According to r2SCAN meta-GGA, Hg4STe2Se (Cm, No. 8) has a unit cell volume of 503.8 Å³ and a number of formula units Z of 2. According to r2SCAN meta-GGA, CaAgTeF (P4/nmm) has a unit-cell volume (8 atoms) of 166.9 Å³. According to DFT (PBEsol), B2 cobalt aluminide has a unit cell volume of 22.48 Å³ and a number of atoms in the cell of 2. According to DFT (PBEsol), La3CdHg2 (P-3m1, No. 164) has a cell volume of 170.5 Å³, a number of formula units Z of 1 and a volume per atom of 28.41 Å³.